Crystal; Symmetry; Case; Functional; Remark; Result
SrCu; P63/mmc; -; DFT-r2SCAN; -; "lattice parameter a 4.291 Å; unit-cell edge length c 15.62 Å; D_calc 4.032 g/cm^3; average nearest-neighbour interatomic distance 2.832 Å; closest interatomic contact involving copper 2.478 Å"
C20H20MnN2O8; P-1; -; r2SCAN + spin-orbit coupling; -; spin-only magnetisation 0.13 T
Al2ZnTeSe3; P1; -; r2SCAN and r2SCAN+rVV10; signs depend on the cell's orientation; "electronic contribution to the Pockels coefficient r41 -2.05 pm/V; electronic contribution to the Pockels coefficient r52 -2.05 pm/V; electronic contribution to the Pockels coefficient r63 -2.07 pm/V; electronic contribution to the Pockels coefficient r11 -0.42 pm/V; electronic contribution to the Pockels coefficient r53 -0.35 pm/V; electronic contribution to the Pockels coefficient r23 -0.42 pm/V"
Mo4BiCs5O16; C2/c; O-site vacancy (V_O), site 8f at 0.0 0.08 0.58, in the growth that favours it most; r2SCAN with HSE06 band edges; further charges may be stable; "defect formation energy at the valence band maximum (q = +2) -4.33 eV; defect formation energy at the valence band maximum (q = +1) -1.30 eV; defect formation energy at the valence band maximum (q = 0) 2.18 eV"